Calculated properties

WMoS4 [Cmm2], interstitial H by r2SCAN+rVV10 with HSE06 band edges → spectral width of the emission at T = 300 K (h⁺ capture, initial q = 0) 0.39 eV
Co<sub>2</sub>Ni<sub>3</sub>Al<sub>4</sub> [No. 47] by DFT (PBEsol) → near-Fermi-level density of states (DOS, window half-width ≈ 0.2 eV) 0.968 states/eV per atom, degree of spin polarisation around E<sub>F</sub> -56.97 %, largest local spin magnetic moment μ<sub>spin</sub> 1.582 Bohr magnetons
Ba2GeO4 [P21/c], holes by HSE06 + spin-orbit coupling → Seebeck coefficient at 300 K and a carrier concentration of 1e+18 cm⁻³ 673 uV/K, Seebeck coefficient at 300 K and a carrier concentration of 1e+19 cm⁻³ 475 uV/K, Seebeck coefficient at 300 K and a carrier concentration of 1e+20 cm⁻³ 279 uV/K, Seebeck coefficient at 300 K and a carrier concentration of 1e+21 cm⁻³ 105 uV/K
Ba<sub>2</sub>Ir<sub>3</sub>O<sub>9</sub> [No. 197] by DFT (r2SCAN) → rms atomic displacement of barium per Cartesian direction at 298 K 0.096 angstrom, rms atomic displacement of iridium per Cartesian direction at 298 K 0.059 angstrom, rms atomic displacement of oxygen per Cartesian direction at 298 K 0.081 angstrom
C<sub>26</sub>H<sub>30</sub>N<sub>2</sub>NiO<sub>4</sub>P<sub>2</sub>S<sub>4</sub> [No. 2] by r2SCAN+rVV10 → average Bader volume of S 30.4 Å^3
ZnWS<sub>4</sub> [No. 13] by optB88-vdW → formation energy per atom -0.65 eV per atom
Sc<sub>5</sub>NbZn<sub>4</sub> [No. 123] by DFT (r2SCAN) → Sc 3d contribution to N(E<sub>F</sub>) in states per eV per Sc atom 1.08, Nb 4d contribution to N(E<sub>F</sub>) in states per eV per Nb atom 1.04, Zn 3d contribution to N(E<sub>F</sub>) in states per eV per Zn atom 0.021
Gd<sub>2</sub>Zr<sub>2</sub>O<sub>7</sub> [No. 12] by DFT (r2SCAN) → average spin moment per Gd atom including induced moments 7 Bohr magnetons
Ga<sub>4</sub>BSbAs<sub>4</sub> [No. 44] by GW (G0W0 from HSE06) → calculated E<sub>g</sub>^dir 0.867 eV
CdHgSe<sub>2</sub> [No. 123], in the unit cell of CdHgS<sub>2</sub> by DFT-LDA → single-crystal elastic constant C13 80.76 GPa, single-crystal elastic constant C33 279.4 GPa, single-crystal elastic constant C44 22.56 GPa, Poisson's ratio ν<sub>H</sub> in the Hill approximation 0.367, polycrystalline longitudinal sound velocity 4.523 km s⁻¹, aggregate shear-wave velocity V<sub>S</sub> 2.075 km s⁻¹
ilmenite CoTiO<sub>3</sub>, (0001) slab, outermost layer Co, subsurface 3 O, from the bulk band edges by r2SCAN+U → surface IP 5.40 eV
BaCa2Au6 [Immm] by DFT (r2SCAN) → DOS(E<sub>F</sub>) 0.25 per eV per atom
YPt9Sn2 [P4/mmm] by DFT (r2SCAN) → volume-normalized absorption cross section of a small nanosphere in water (400–700 nm) 10 μm²/μm³, volume-normalized absorption cross section of a small nanosphere in water (700–1350 nm) 3.2 μm²/μm³
ZrBrCl [No. 11], freestanding sheet, 2 layers thick by r2SCAN+D3(BJ) → cleavage energy E<sub>cl</sub> 0.29 J/m²
TaPd7Pt4 [P-1] by DFT (r2SCAN) → calculated band-gap energy (incl. SOC) 0.00 eV
Ni<sub>12</sub>GaSb<sub>3</sub> [No. 123], recoil-free γ-ray resonance absorption by antimony-121 by DFT (r2SCAN) → average isomer shift relative to InSb 2.98 mm/s